First-principles data

Q: What does rev-vdW-DF2 give for AuGaCl4 in I4/mcm, no. 140?
A: The total spin moment is 0.00 μB per formula unit.

Q: What does DFT (r2SCAN) give for TaTiVSnS8 in P2/m (remark: another spin order may be lower)?
A: The net magnetic moment is 1.93 μB/formula unit.